a-SiLaAlOxNy (Si:La:Al = 76:18:6, O:N = 41:59) / r2SCAN+rVV10 (remark: a learned potential made the glass; this method failed its lab check; its conductivities tend to be low) / harmonic Allen-Feldman heat conductivity at 300 K 0.884 W m⁻¹ K⁻¹ / thermal diffusivity κ/(ρc) at 300 K 0.449 mm²/s
hexagonal GaN, defect pair of Ga-site Cd and Ga-site Li / r2SCAN / pairing energy (> 0 is attractive) for Cd_{Ga}′ + Li_{Ga}′ ⇌ (Cd_{Ga}–Li_{Ga})′′ -0.12 eV / pairing energy (> 0 is attractive) for Cd_{Ga}′ + Li_{Ga}′′ ⇌ (Cd_{Ga}–Li_{Ga})′′′ -0.94 eV
scandium copper germanide Sc₃Cu₄Ge₄ (Immm), (100) face, Sc₃Cu₄Ge₄-terminated, with Sc₃Cu₄Ge₄ beneath / r2SCAN / outward displacement of the outermost Sc atoms relative to the slab centre -0.13 Å / outward displacement of the outermost Cu atoms relative to the slab centre -0.12 Å
BaNiAuSn2 (P4/nmm) / r2SCAN / average volume per atom 23.9 Å3/atom
thorium rhodium phosphide ThRhP (P6₃/mmc) / r2SCAN / average Bader volume of Th 20.7 Å^3 / average Bader volume of Rh 19.4 Å^3 / average Bader volume of P 19.0 Å^3
HgZnSeS (R3m) / r2SCAN+rVV10 / net magnetic moment μ 0.00 Bohr magnetons per atom
intermetallic YCu₂Al₃ (P6/mmm) / WC / density of states N(E) averaged over approximately E_F ± 0.2 eV 0.266 states/eV per atom
titanium tin oxide Ti₂Sn₃O₁₀ (Cmm2), for T = 600 K / r2SCAN / κ_lat (a axis) 3.2 W m⁻¹ K⁻¹ / lattice thermal conductivity along the b axis 3.1 W m⁻¹ K⁻¹ / LTC along the c-axis 3.2 W m⁻¹ K⁻¹
intermetallic Ti₂VMo₂ (I4/mmm) / r2SCAN (remark: the magnetic order is undecided) / net magnetic moment μ 0.00 Bohr magnetons per atom
niobium antimonide Nb₃Sb (Pm3̄n), at 8 GPa / PBEsol (remark: doubtful) / density of states N(E) averaged over approximately E_F ± 0.2 eV 0.562 states/eV per atom
C₁₄H₁₆F₃NO₂ (P1̄) / r2SCAN+rVV10 / average Bader charge of C 0.28 e / average Bader charge of H 0.11 e / average Bader charge of O -1.26 e / average Bader charge of N -1.14 e / average Bader charge of F -0.68 e
beta-RuP₄ / r2SCAN / maximum phonon wavenumber 535 cm-1 / phonon band center 327 cm-1 / Debye temperature θ_D from the average phonon frequency 627 K / maximum phonon gap 0 cm-1 / E_ZPE 60.7 meV/atom / isochoric specific heat capacity (298 K) 0.446 kJ/(kg K)
intermetallic MgZr₃Zn₄ (I4/mmm), (100) face / r2SCAN / surface energy per unit area 1.64 J m⁻²
cubic Si(100) with a half-Heusler YNiSb(100) overlayer, lattice match 2 / r2SCAN+rVV10 / ideal work of separation 2.29 J m⁻² / minimum distance across the interface d_min 2.20 Å / interface dipole (ID) -1.19 eV
intermetallic MnAg₃In₂ (Pm), (010) face / PBEsol / surface energy per unit area 0.78 J m⁻²
ThTc2 (P63/mmc) / r2SCAN / Th-projected mean phonon frequency 90 cm-1 / Tc-projected mean phonon frequency 148 cm-1
CsGeSbI6 (P312) / r2SCAN (remark: doubtful) / hole effective mass (harmonic mean over directions) 7.484 m0
Al₂Ge₂O₇ (P2₁/c) / r2SCAN / elastic stiffness C46 7.6 GPa
ilmenite-type MnGeO₃ / rigid-ion Morse (force field) / minimum optical phonon frequency ω_min at the Γ point (imaginary modes negative) 170.2 cm-1
intermetallic In₂Sn (C2/m) / r2SCAN / average Bader volume of In 26.5 Å^3 / average Bader volume of Sn 29.0 Å^3
interface of InₓAl₁₋ₓP (x = 0.875) with In₀.₉₃₇₅Ga₀.₀₆₂₅As₀.₁₈₇₅P₀.₈₁₂₅, pseudomorphic on InP(001) / HSE06 with spin–orbit coupling / band offset CBM(In₀.₉₃₇₅Ga₀.₀₆₂₅As₀.₁₈₇₅P₀.₈₁₂₅) − CBM(In₀.₈₇₅Al₀.₁₂₅P) -0.254 eV / band offset VBM(In₀.₈₇₅Al₀.₁₂₅P) − VBM(In₀.₉₃₇₅Ga₀.₀₆₂₅As₀.₁₈₇₅P₀.₈₁₂₅) -0.127 eV / calculated E_g(In₀.₈₇₅Al₀.₁₂₅P) 1.57 eV / calculated E_g(In₀.₉₃₇₅Ga₀.₀₆₂₅As₀.₁₈₇₅P₀.₈₁₂₅) 1.19 eV
L21 Co₂TiSn, (110) face, slab: large / r2SCAN / fluorine adsorption energy calculated with the r²SCAN functional -1.676 eV
C2ZnN2 (I-42d), on the lattice of C2HgN2 / r2SCAN-L / calculated E_gap 5.53 eV
orthorhombic Ba₂YCu₃O₇ / r2SCAN / spectral reflectance R(λ) at 450 nm 18 % / spectral reflectance R(λ) at 550 nm 18 % / spectral reflectance R(λ) at 633 nm 23 % / spectral reflectance R(λ) at 650 nm 25 %